When BaSrZrTiO6 (space group I-4) is calculated with PBEsol, the cell volume V is 264.7 Å³ and the number of atoms in the cell is 20.
We ran r2SCAN on YHfIr2 (space group Fm-3m) and found that its volume of the unit cell (16 atoms) is 297.6 Å³ and its volume per atom is 18.60 Å³.
When Ni₈Cu₃Ga₄Sn₂Ge₂ (space group #166) is calculated with r2SCAN, the cell volume (hexagonal axes) is 763.2 Å³, the number of atoms in the cell is 57 and the volume per atom is 13.39 Å³.
We ran revPBE+D3 on SiB6 (space group Pm-3m) (remark: D3 may have made this false) and found that its cell volume (7 atoms) is 68.39 Å³ and its volume per atom is 9.770 Å³.
When Cs₃Ta₃O₆(BO₃)₂ (space group #157) is calculated with r2SCAN+rVV10, the volume of the conventional unit cell is 275.4 Å³, the number of atoms in the cell is 20 and the volume per atom is 13.77 Å³.
We ran vdW-DF on SiIn (space group #186) and found that its cell volume V is 119.8 Å³ and its number of atoms in the cell is 4.
We ran r2SCAN on CmZnSbO (space group P4/nmm) and found that its volume of the unit cell (8 atoms) is 162.0 Å³.
When Fe₃CoN (space group #123) is calculated with r2SCAN, the unit cell volume is 53.65 Å³, the number of atoms in the cell is 5 and the volume per atom is 10.73 Å³.